Simulation summary

When TiNb$_{2}$Sn (P4$_{2}$/mmc, tetragonal) is calculated with HSEsol, the unit cell volume (8 atoms) is 142.2 Å³.